{"formula": "orthorhombic Ti2CO6", "sg": "C222, no. 21", "xc": "PBE", "volume of the unit cell (Z = 2) [Å³]": 277.5}
{"formula": "Co2Ni", "sg": "I4/mmm", "xc": "r2SCAN", "volume of the unit cell (Z = 2) [Å³]": 64.20, "volume per atom [Å³]": 10.70}
{"formula": "Nb2PtNi", "sg": "Cmmm", "xc": "r2SCAN", "volume of the unit cell [Å³]": 121.3, "number of formula units Z": 2}
{"formula": "rhombohedral Hf2CdC", "sg": "R-3m, no. 166", "xc": "PET-OMat-S (machine-learned potential)", "volume of the unit cell (hexagonal axes, Z = 3) [Å³]": 211.8, "volume per atom [Å³]": 17.65}
{"formula": "B2 ScCd", "xc": "LDA", "volume of the unit cell (2 atoms) [Å³]": 40.84}
{"formula": "orthorhombic TiWSi", "sg": "Fmmm, no. 69", "xc": "r2SCAN", "volume of the unit cell [Å³]": 354.0, "number of atoms in the cell": 24, "volume per atom [Å³]": 14.75}
{"formula": "rhombohedral Cu3Mg2SbO6", "sg": "R-3c, no. 167", "xc": "HSE06", "volume of the unit cell (hexagonal axes) [Å³]": 859.7, "number of atoms in the cell": 72}
{"formula": "monoclinic Al4Se3S3", "sg": "Cm, no. 8", "xc": "HSE06+D3(BJ)", "volume of the unit cell (20 atoms) [Å³]": 405.7}
{"formula": "LaPd2As2", "sg": "I4/mmm", "xc": "r2SCANh", "volume of the unit cell [Å³]": 194.5, "number of atoms in the cell": 10, "volume per atom [Å³]": 19.45}
{"formula": "orthorhombic Li2La2Si3", "sg": "Cmcm, no. 63", "xc": "PET-MAD-S 1.6 (machine-learned potential)", "volume of the unit cell [Å³]": 590.6, "number of atoms in the cell": 28}
{"formula": "MnTiO3", "sg": "R3c", "xc": "r2SCAN", "volume of the unit cell (hexagonal axes, 30 atoms) [Å³]": 319.5}
{"formula": "CuAu-ordered InGaP2", "xc": "PBEsol", "volume of the unit cell [Å³]": 90.52, "number of atoms in the cell": 4, "volume per atom [Å³]": 22.63}